Calculated properties

r2SCAN+U run on FeH2MnO4 (P2_1) finished: volume of the unit cell = 134.4 Å³, number of atoms in the cell = 16
r2SCAN meta-GGA run on VW3MoC4N (Cm) finished: volume of the unit cell = 202.5 Å³, number of atoms in the cell = 20, volume per atom = 10.12 Å³
r2SCAN meta-GGA run on Ge2Ru3 (R-3m) finished: volume of the unit cell (hexagonal axes, 15 atoms) = 212.0 Å³
PET-MAD-S 1.6 (machine-learned potential) run on skutterudite iridium triantimonide finished: volume of the unit cell (Z = 8) = 809.6 Å³, volume per atom = 25.30 Å³